* Ba5Dy8Zn4O21 (space group I4/m, No. 87): r2SCAN (remark: 4f levels left out) E_above_hull 0.0 meV per atom, calculated density 7.97 g/cm3
* CrNiRh2 (space group Pmmm, No. 47): r2SCAN real part of the dielectric constant at a wavelength of 633 nm -15, imaginary part of the dielectric function at 633 nm 28